DFT results

compound; symmetry; theory; bulk modulus K [GPa]
Au3Cu; P63/mmc; EAM (force field); 194
monoclinic CsSnCl2Br; Cm; PBEsol+D3; 31